Computed values

Within r2SCAN, tetragonal Cu1 Pd9 Sn2 (space group P4/mmm, #123) (remark: doubtful: two programs disagree under PBEsol) is found to have a refractive index at a wavelength of 193 nm of 1.272.